Simulation summary

Task: estimate the RPA+ on r²SCAN's orbitals result for diffusion of In-site Si via In vacancies in bixbyite In2O3 (doubly negative) (remark: this method missed its lab check).
Answer: migration barrier in all three dimensions 2.09 eV